First-principles data

When ZnHgSe2 (R3m, #160) is calculated with DFT (LDA), the conventional cell volume (hexagonal axes) is 582.6 Å³, the number of formula units Z is 6 and the volume per atom is 24.27 Å³.
We ran PET-OMAD-S (machine-learned potential) on ScAlN2 (R3m) and found that its unit cell volume (hexagonal axes) is 147.9 Å³ and its number of formula units Z is 3.
We ran HSE06+D3 on CdGa4Sb4Te (R3m) and found that its volume of the unit cell (hexagonal axes, Z = 3) is 861.0 Å³.
We ran r2SCAN+rVV10 on La2CaS4 (I-42d, #122) and found that its volume of the unit cell (28 atoms) is 650.7 Å³.
When Ta5C4N (R-3m) is calculated with DFT (r2SCAN), the unit cell volume (hexagonal axes, Z = 3) is 330.9 Å³.
When tetragonal YC2 (I4/mmm) is calculated with DFT (r2SCAN), the volume of the unit cell (6 atoms) is 83.58 Å³.
We ran DFT (r2SCAN) on ZnTe (P6422, #181) and found that its unit cell volume (6 atoms) is 155.5 Å³.
When BiY2Te (R-3m, #166) is calculated with DFT (r2SCAN), the unit cell volume (hexagonal axes, 12 atoms) is 365.9 Å³.
When CuOsZr3 (Cmcm, #63) is calculated with DFT (r2SCAN), the cell volume is 371.4 Å³ and the number of atoms in the cell is 20.
We ran rev-vdW-DF2 on GePBr (P63mc, #186) and found that its unit-cell volume is 139.6 Å³ and its number of formula units Z is 2.
We ran DFT (r2SCAN) on Ti8O13 (P-1, #2) and found that its volume of the conventional unit cell is 449.8 Å³ and its number of atoms in the cell is 42.
We ran DFT (r2SCAN) on NiNa2S2 (Cmc21, #36) and found that its unit cell volume (Z = 4) is 371.4 Å³ and its volume per atom is 18.57 Å³.
When PaPt3 (P63/mmc) is calculated with DFT (r2SCAN), the volume of the unit cell is 143.8 Å³ and the number of atoms in the cell is 8.
When Mg4Hg2Se4TeS (Cm) is calculated with DFT-PBEsol, the unit cell volume is 656.8 Å³, the number of formula units Z is 2 and the volume per atom is 27.37 Å³.
When BiBr3 (R-3) is calculated with r2SCAN+rVV10, the unit cell volume (hexagonal axes, Z = 6) is 845.3 Å³.
When cubic AlLaO3 (Pm-3m) is calculated with DFT-PBEsol, the cell volume is 53.65 Å³ and the number of formula units Z is 1.